ordered ZnTe0.5Se0.5 (space group I-42d) by r²SCAN+SOC -> undoped conductivity over relaxation time (900 K) 0.00017 ×10¹⁸ per Ω m s
La4O4Se3 (space group Amm2) by r²SCAN+SOC -> undoped conductivity over relaxation time (900 K) 0.00035 ×10¹⁸ per Ω m s
AgAsSe2 (space group R-3m) by r²SCAN+SOC (remark: The undoped crystal's own electrons and holes change the coefficient by 10 μV/K or more up to 10¹⁹ per cm³ at 300 K, up to 10²⁰ at 600 K and up to 10²⁰ at 900 K, and the second set's often at heavier doping and lower temperature too. Those values, of which some even have their sign reversed, hang on the gap, and on giving electrons and holes the same relaxation time. r2SCAN usually makes a gap too narrow. HSE06 gives these bands a gap of 0.36 eV) -> undoped conductivity over relaxation time (a, 300 K) 1.2 ×10¹⁸ per Ω m s, undoped conductivity over relaxation time (a, 600 K) 10 ×10¹⁸ per Ω m s, undoped conductivity over relaxation time (a, 900 K) 28 ×10¹⁸ per Ω m s, undoped conductivity over relaxation time (c, 300 K) 0.73 ×10¹⁸ per Ω m s, undoped conductivity over relaxation time (c, 600 K) 6.9 ×10¹⁸ per Ω m s, undoped conductivity over relaxation time (c, 900 K) 19 ×10¹⁸ per Ω m s
alpha-Na2PtO3 by r²SCAN+SOC -> undoped conductivity over relaxation time (900 K) 0.00012 ×10¹⁸ per Ω m s